Computed values

[optB88-vdW] Cd₄MgS₅ (R3m, no. 160): unit-cell volume (hexagonal axes) = 756.0 Å³, number of formula units Z = 3
[PBE] La₁₆Fe₄Al₉ (Amm2, no. 38): unit-cell volume = 1540 Å³, number of atoms in the cell = 58
[r2SCAN] Li₂PbTeO₆ (Pnn2, no. 34): unit-cell volume (Z = 2) = 231.2 Å³
[r2SCAN] K2Dy4Cu4S9 (C2/m): unit-cell volume = 802.6 Å³, number of formula units Z = 2